Computed values

Formula & Space group & Case & Method & Remark & Formation energy (E$_F$ = E$_g$/2) [eV] \\
\hline
BaSc$_2$Si$_3$O$_{10}$ & P2$_1$/m & vanadium atom occupying a Sc lattice site, growth conditions most conducive to defect formation & r2SCAN with HSE06 band edges & further charges may be stable & 0.46 \\
Ag2In2TeSe3 & C2 & In vacancy, in the growth that favours it most & r2SCAN+rVV10 with HSE06 band edges & further charges may be stable & 2.16 \\
MgCuAs & P4/nmm & Al$_\text{Mg}$ defect, growth conditions most conducive to defect formation & r2SCAN with HSE06 band edges & further charges may be stable & 1.39 \\
Mg$_2$TeSe & Cm & Br$_\text{Se}$ defect, Wyck. 2a, frac. coords. 0.93 0 0.29, most defect-favoring growth limit & r2SCAN+rVV10 with HSE06 band edges & - & 0.01 \\
Bi$_2$TeS$_2$ & R3m & H$_\text{i}$ defect, growth conditions most conducive to defect formation & r2SCAN+rVV10 with HSE06 band edges & - & 0.73 \\
Mg$_8$B$_5$N$_{10}$I & Imma & H$_\text{i}$ defect, growth conditions most conducive to defect formation & r2SCAN with HSE06 band edges & - & 1.06 \\
BaBiBS$_4$ & C2/m & N$_\text{S}$ defect, Wyckoff position 8j (0.14, 0.25, 0.57), chemical potential limit giving the lowest defect formation energy & r2SCAN with HSE06 band edges & further charges may be stable & 2.68 \\
AgZn2GaSe4 & I-42m & Sr on Ag's site, in the growth that favours it most & r2SCAN with HSE06 band edges & - & 1.60 \\
Sr2YAlTe5 & Cmc21 & Mg on Y's site, in the growth that favours it most & r2SCAN+rVV10 with HSE06 band edges & further charges may be stable & 0.33 \\
Ga$_7$AlAs$_8$ & F$\bar{4}$3m & H$_\text{i}$ defect, growth conditions most conducive to defect formation & r2SCAN with HSE06 band edges & - & 2.16 \\
ε-bismuth(III) oxide & - & Eu$_\text{Bi}$ defect, growth conditions most conducive to defect formation & r2SCAN with HSE06 band edges & - & 1.23 \\
CaAl$_2$SiO$_6$ & Cc & N$_\text{O}$ defect, Wyck. 4a, frac. coords. 0.4 0.09 0.63, most defect-favoring growth limit & r2SCAN with HSE06 band edges & further charges may be stable & 1.24 \\